With r²SCAN, we obtain for La₂MnPd₄Ge₃ (space group P-4m2, tetragonal) a main component Vzz of the EFG tensor at La of -3.07 ×10²¹ V/m², an EFG asymmetry parameter η at the La site of 0.80, a La quadrupolar coupling constant CQ (absolute value) of 15.3 MHz, a highest-frequency La NQR line of 3.06 MHz, a main component Vzz of the EFG tensor at Mn of 3.67 ×10²¹ V/m² and an EFG asymmetry parameter η at the Mn site of 0.00. With r²SCAN, we obtain for Pd₁₄AuSn (space group Amm2, orthorhombic) a main component Vzz of the EFG tensor at Sn of 5.55 ×10²¹ V/m² and an EFG asymmetry parameter η at the Sn site of 0.10. With r²SCAN, we obtain for double perovskite Gd₂ZnTiO₆ a main component Vzz of the EFG tensor at Gd of -14.7 ×10²¹ V/m², an EFG asymmetry parameter η at the Gd site of 0.36, a Gd quadrupolar coupling constant CQ (absolute value) of 451 MHz, a highest-frequency Gd NQR line of 230 MHz, a main component Vzz of the EFG tensor at Zn of 1.22 ×10²¹ V/m² and an EFG asymmetry parameter η at the Zn site of 0.92. Calculations on Ba₂CmO₄ (space group Pbam, orthorhombic) with r²SCAN yield a main component Vzz of the EFG tensor at Ba of -12.6 ×10²¹ V/m², an EFG asymmetry parameter η at the Ba site of 0.65, a Ba quadrupolar coupling constant CQ (absolute value) of 72.0 MHz and a highest-frequency Ba NQR line of 38.4 MHz.